| compound | space group | system | functional | remark | calculated band-gap energy [eV] | experimental value |
|---|---|---|---|---|---|---|
| rhombohedral LiCaTeI | R3m | - | HSE06 hybrid DFT | - | 3.82 | - |
| Sr4PbO5 | I4 | - | DFT-LDA | - | 2.58 | - |
| trigonal ytterbium oxyselenide (Yb2O2Se) | P-3m1 | - | EV93 | 4f levels left out | 2.71 | - |
| monoclinic LiCuO2 | P21/c | - | r2SCAN+U+rVV10 | - | 1.26 | - |
| trigonal PtCrPaO6 | P-31c | - | HSE06 hybrid DFT | - | 3.27 | - |
| YbTi(PO4)2 | C2/m | - | r2SCAN+U | - | 0.00 | - |
| PdAs2 | Pnnm | - | r2SCAN meta-GGA | - | 0.00 | - |
| tetragonal Ba3AlO5 | I4/mcm | - | r2SCAN meta-GGA | - | 0.00 | - |
| monoclinic GeAs2O7 | P21 | - | G0W0 with spin-orbit coupling | - | 5.94 | - |
| AuSn4Se2S | P2/m | - | r2SCAN+rVV10 | - | 0.00 | - |
| monoclinic BaLa2O4 | C2/c | - | HSE06 hybrid DFT | - | 4.75 | - |
| orthorhombic CaY2Au2CuIn3 | Amm2 | - | DFT-LDA | - | 0.00 | - |
| monoclinic Ta2Nb2CN3 | Cm | uniaxial strain ε = -3% along [100] | HSE06 hybrid DFT | - | 0.00 | - |
| trigonal Ni2AuSn2 | P3m1 | (11-20) surface plane, film thickness 4.3 Å | HSE12+SOC | - | 0.00 | - |
| tetragonal SnGe2SiO8 | P-4 | - | HSE06 hybrid DFT | - | 5.08 | - |
| orthorhombic BaMnS2 | Cmcm | - | r2SCAN+rVV10 | - | 1.95 | - |
| trigonal CsCu3S2 | P-3m1 | - | HSE06 hybrid DFT | - | 2.60 | - |
| Na3Cd2TcO6 | C2/m | - | HSE06 hybrid DFT | - | 1.62 | - |
| Ge7SSe5Te | R3m | - | HSE06 hybrid DFT | - | 0.63 | - |
| trigonal ZrSn2S6 | P-31m | - | HSEsol | - | 1.33 | - |
| cubic copper(I) sulfide (Cu2S) | Pn-3m | - | HSE06 hybrid DFT | - | 2.80 | Cu2S (phase not stated): band gap 1.21 eV |
| cubic copper(I) tetracyanoborate (CuBC4N4) | P-43m | - | vdW-DF-cx | - | 3.45 | - |
| La4AgAu3 | Pm | - | r2SCAN meta-GGA | - | 0.00 | - |
| monoclinic Cs3RbCu2P2 | Pm | - | HSE06 hybrid DFT | - | 1.51 | - |
| Ga2Al2P3Bi | P3m1 | - | HSE06 hybrid DFT | - | 0.00 | - |
| tetragonal Sr4Fe3IrO12 | P4/m | - | HSE06 hybrid DFT | - | 1.16 | - |
| trigonal In3GaSb2As6 | P3m1 | - | r2SCAN meta-GGA | - | 0.00 | - |
| IrCo3Al4 | P4/mmm | - | SCAN | - | 0.00 | - |
| orthorhombic CaLaAgSe3 | Cmcm | - | HSE06 hybrid DFT | - | 2.17 | - |
| tetragonal Sr2CaAl7 | P-4m2 | - | r2SCAN meta-GGA | - | 0.00 | - |
| alpha-carbon tetrafluoride | - | at a pressure of 4 GPa | DD-r2SCANH | - | 17.43 | - |
| monoclinic C10H12F6O6 | P21/c | - | HSE06 hybrid DFT | - | 7.22 | - |